monticellite (CaMgSiO4) in Pnma by r²SCANh => unit-cell volume (28 atoms) 338.0 Å³
Co3PtSi4 in No. 146 by GFN1-xTB (tight binding) => unit-cell volume (hexagonal axes, 24 atoms) 301.8 Å³, volume per atom 12.58 Å³
Ga3Ge in No. 194 by MACE-MPA-0 (machine-learned potential) => unit-cell volume (8 atoms) 152.1 Å³
silver selenide in No. 148 by r²SCAN => unit-cell volume (hexagonal axes) 1540 Å³, number of atoms in the cell 54, volume per atom 28.51 Å³
Hg4Cd5ZnTe2S8 in No. 5 by r²SCAN+rVV10 => unit-cell volume 1049 Å³, number of atoms in the cell 40
SnSi2 in I4/mmm by GGA-PBE => unit-cell volume 118.6 Å³, number of atoms in the cell 6
antimony trisulfide in No. 11 by rev-vdW-DF2 => unit-cell volume 249.1 Å³, number of atoms in the cell 10
TiMo2SiC4 in P3m1 by SevenNet-l3i5 (machine-learned potential) (remark: doubtful: it relaxed to a cell whose proportions differ from the given one's by over 8%) => unit-cell volume 97.93 Å³, number of atoms in the cell 8
RbNbCl6 in No. 15 by r²SCAN+rVV10 => unit-cell volume 851.5 Å³, number of formula units Z 4, volume per atom 26.61 Å³
Mo2Ru in No. 139 by rMS-RPBEl => unit-cell volume (Z = 2) 90.78 Å³
MgLaYO4 in No. 39 by GGA-PBEsol => unit-cell volume (Z = 4) 359.5 Å³
C12H8N4S2 in No. 14 by HSE06+D3 => unit-cell volume 576.2 Å³, number of formula units Z 2
La5YIn2 in I4/mmm by GGA-PBEsol => unit-cell volume (16 atoms) 482.9 Å³
barium polonide in No. 225 by HSE => unit-cell volume 371.4 Å³, number of formula units Z 4
Sr2PdO4 in No. 55 by r²SCAN => unit-cell volume (14 atoms) 198.5 Å³
Mg2HgSn2S5 in No. 139 by SevenNet-0 (machine-learned potential) => unit-cell volume (Z = 2) 435.6 Å³